{"compound": "MgO4Zn3", "space_group": "No. 8", "method": "DFT-r2SCAN", "n for E ∥ (θ = 24° from z, φ = 180° from x)": 1.943, "n_b": 1.955, "n for E ∥ (θ = 66° from z, φ = 0° from x)": 1.960}
{"compound": "GeInNbO6", "space_group": "No. 102", "method": "DFT-r2SCAN", "n (E ⊥ c)": 2.172, "refractive index for light polarized along the c axis": 2.261}
{"compound": "magnesium sulphide (MgS)", "space_group": "No. 160", "expt.": "MgS (B1, Fm-3m): refractive index 2.271 (at 589 nm)", "method": "DFT-r2SCAN", "n (E ⊥ c)": 1.936, "refractive index for light polarized along the c axis": 1.946}
{"compound": "bismuth orthovanadate (BiVO4)", "space_group": "No. 5", "expt.": "BiVO4 (phase not stated): refractive index 2.45 (single crystal, at 670 nm, mean refractive index)", "method": "DFT-r2SCAN", "n_b": 2.006, "n for E ∥ (θ = 43° from z, φ = 180° from x)": 2.072, "n for E ∥ (θ = 47° from z, φ = 0° from x)": 2.293}
{"compound": "Cd4MgSe5", "space_group": "No. 160", "method": "r²SCAN and r²SCAN+rVV10", "n (E ⊥ c)": 2.447, "refractive index for light polarized along the c axis": 2.424}
{"compound": "Sr4Sn4O11", "space_group": "P1", "method": "DFT-r2SCAN", "n for E ∥ (θ = 4° from z, φ = −147° from x)": 2.132, "n for E ∥ (θ = 86° from z, φ = 34° from x)": 2.301, "n for E ∥ (θ = 90° from z, φ = −56° from x)": 2.311}
{"compound": "molybdenum sulfoselenide (MoSeS)", "space_group": "No. 187", "method": "DFT-r2SCAN", "n (E ⊥ c)": 3.940, "refractive index for light polarized along the c axis": 2.524}
{"compound": "Ba2YAlS5", "space_group": "Cmc21", "method": "r²SCAN and r²SCAN+rVV10", "refractive index for polarisation parallel to the a-axis": 2.247, "n_b": 2.190, "refractive index for light polarized along the c axis": 2.170}
{"compound": "ZnTa2O6", "space_group": "Imm2", "method": "DFT-r2SCAN", "refractive index for polarisation parallel to the a-axis": 2.316, "n_b": 2.284, "refractive index for light polarized along the c axis": 2.173}
{"compound": "SrCa(CO3)2", "space_group": "Pmc21", "method": "DFT-r2SCAN", "refractive index for polarisation parallel to the a-axis": 1.689, "n_b": 1.674, "refractive index for light polarized along the c axis": 1.554}